DFT results

TiK3Br7 (Cm) by r2SCAN with spin–orbit coupling -> valence spin splitting 1 meV, conduction spin splitting 0.00 meV
Rb6O5AsCl (F-43m) by r2SCAN with spin–orbit coupling -> valence spin splitting 0.00 meV, conduction spin splitting 0.00 meV
C8H7KO2S (P21/c) by r2SCAN with spin–orbit coupling -> valence spin splitting 0.00 meV, valence spin splitting coefficient α 0.00 eV Å, conduction spin splitting 0.00 meV, conduction spin splitting coefficient α 0.00 eV Å
Sb7O5F11 (C2) by r2SCAN with spin–orbit coupling -> valence spin splitting 0.00 meV, conduction spin splitting 12 meV, conduction spin splitting coefficient α 0.17 eV Å